Computed values

Ti2Te (space group No. 194) by HISS+SOC => lowest zone-center optical phonon frequency (negative if imaginary) 82.08 cm-1
amorphous Te-P (11 at.% P, balance Te) by r2SCAN with HSE06's shift (remark: a learned potential made the glass) => n at 1550 nm 4.988
Y2Pt4In3Ge (space group P-4m2) by r2SCAN meta-GGA => elastic stiffness constant C11 146 GPa, elastic stiffness constant C12 99.7 GPa, elastic stiffness constant C13 107 GPa, elastic stiffness constant C33 158 GPa, elastic stiffness constant C44 33.3 GPa, elastic stiffness constant C66 55.3 GPa
CuAgCa2F8 (space group No. 2), at 300 K by r2SCAN meta-GGA => lattice thermal conductivity κL 2.9 W/m-K, κL (isotopically pure) 2.9 W/m-K, κL at 100 nm grain size 2.3 W/m-K, thermal diffusivity due to phonons 1.1 mm²/s, heat capacity at constant volume (Cv) 2.72 MJ/(m³ K), heat-capacity-weighted anharmonic linewidth (% of frequency) 4.7
amorphous Ti29Te71 oxide by r2SCAN+rVV10 (remark: a learned potential made the glass) => optical relative permittivity ε_opt 4.83, static relative permittivity 24.7
Sr(IO3)2·H2O (space group No. 15), conduction electrons by HSE06+SOC => thermopower S with 1e+18 carriers/cm³ at 600 K -678 uV/K, thermopower S with 1e+19 carriers/cm³ at 600 K -480 uV/K, thermopower S with 1e+20 carriers/cm³ at 600 K -286 uV/K, thermopower S with 1e+21 carriers/cm³ at 600 K -109 uV/K
C8H10Br2 (space group C2/c) by r2SCAN+rVV10 => formation energy relative to the convex hull 158 meV per atom, cohesive energy (E_coh) 4.42 eV per atom, density 2.15 g/cm^3
NpMnCuS4 (space group No. 74) by r2SCAN meta-GGA => magnitude of the Mn spin magnetic moment with spin-orbit coupling 3.89 Bohr magnetons, magnitude of the Np spin magnetic moment with spin-orbit coupling 2.77 Bohr magnetons, spin contribution to the total magnetic moment with SOC 6.88 μB per formula unit
Ga2Pd9Hf (space group No. 123) by r2SCAN meta-GGA => CIE 1976 lightness 82, colour parameter a* -2, CIELAB b* -3, C* 4
C13H9BrF3N (space group No. 11) by r2SCAN+rVV10 => formation energy relative to the convex hull 244 meV per atom, cohesive energy (E_coh) 5.11 eV per atom, density 1.94 g/cm^3
PtY2Te (space group No. 166) by r2SCAN meta-GGA => formation energy -1.45 eV per atom
Zr4N3O (space group No. 65) by DFT (PBEsol) => ρ(300 K) 21.0 uOhm cm
Ba3Sn2S7 (space group P21/c) by r2SCAN+rVV10 shifted to the HSE06 gap => zero-frequency electronic refractive index 2.24, high-frequency dielectric constant 5.03, n(589 nm) 2.35, long-wavelength Δn 0.043, refractive-index anisotropy at 589 nm 0.048, Vd 15
CsRbBr2 (space group R-3m), at 3 GPa by DFT (PBEsol) => calculated Eg^dir 4.644 eV
Ga2Au2YSr (space group No. 164) by r2SCAN meta-GGA => calculated fundamental gap including spin–orbit effects 0.00 eV
Mn2Au3 (space group No. 139) by DFT (PBEsol) (remark: not the ground state) => density 14.62 g/cm^3, mean NN distance 2.715 Å, length of lattice vector a 3.313 Å, unit-cell edge length c 14.50 Å, average Mn-site bond length (14 nearest neighbors) 2.933 Å
NbBiBaO6 (space group No. 163), conduction electrons by HSE06+SOC => (S²σ/τ)_max at T = 300 K 9.2 ×10¹⁰ W/(m K² s), (S²σ/τ)_max at T = 600 K 18 ×10¹⁰ W/(m K² s), (S²σ/τ)_max at T = 900 K 26 ×10¹⁰ W/(m K² s)
Rb2AuCl (space group Cmcm), -2.4% uniaxial strain along [010] by MS2 => calculated Eg^dir 0.600 eV
Ag2In2SeS3 (space group C2) by r2SCAN+rVV10 => formation energy -0.54 eV per atom
WLiKO4 (space group No. 82) by HSE06 hybrid DFT => calculated Eg^dir 6.655 eV
ordered BeSn0.5Ge0.5As2 (space group No. 82), +1% biaxial strain in the (001) plane by PET-OMat-S (machine-learned potential) => strain energy 1.470 meV per atom, average in-plane stress (σxx + σyy)/2 (tensile > 0) 1.079 GPa
ZnRhMg4 (space group No. 140) by r2SCAN meta-GGA => ħω_p 6.07 eV, RMS Fermi velocity 7.98 ×10⁵ m/s, ρ·λ 11.2 ×10⁻¹⁶ Ω m², smallest intraband plasma frequency 5.43 eV, maximum Drude plasma frequency 6.36 eV, resistivity × MFP along the best axis 10.6 ×10⁻¹⁶ Ω m²
Y6Mg2N (space group No. 225), -2.4% biaxial strain in the (001) plane by DFT (PBEsol) => volume 25.0 A^3/atom
DyPSe3S (space group No. 2), S vacancy by r2SCAN+rVV10 with HSE06 band edges (remark: further charges may be stable) => no-phonon line energy for electron trapping by the defect in charge state +1 1.38 eV, E_rel (e⁻ capture at q = +1) 0.46 eV, peak emission energy Eem for electron capture at charge +1 (if radiative) 0.92 eV, full width at half maximum of the emission band at 300 K for electron capture at charge +1 0.39 eV
PaNaCl6 (space group No. 148) by r2SCAN+rVV10 => energy separation between the two highest valence bands 0.00 eV
ordered Hf0.5Zr0.5STe (space group No. 12), atomically thin sheet, 2 layers by rVV10 => DOS within ~0.2 eV of EF 0.149 states/eV per atom
Bi2SnIn (space group No. 225) by r2SCAN+rVV10 => dip position in the reflection spectrum 550 nm, reflectance at the dip 70 %
(311)-oriented C15 Ir2Y surface by DFT (PBEsol) => work function 4.07 eV
Nb3Sc2Si4 (space group No. 63) by r2SCAN meta-GGA => density 5.38 g/cm^3, energy relative to the most stable decomposition products 175 meV per atom, cohesive energy (E_coh) 5.81 eV per atom, total density of states (TDOS) at EF 0.35 per eV per atom
ScZrIn6 (space group P4/mmm) by r2SCAN meta-GGA => phonon-limited basal-plane resistivity at 300 K 19.49 uOhm cm, phonon-limited resistivity along the c axis at 300 K 16.47 uOhm cm, electron-phonon coupling constant λ 0.392, average distance an electron travels between collisions at 300 K 9.452 nm
SiTe2 (space group No. 14) by r2SCAN+rVV10 => shear modulus of elasticity 8 GPa, Young's modulus E 20 GPa
NpCl6 (space group No. 148) by r2SCAN+rVV10 => calculated electronic band gap 1.84 eV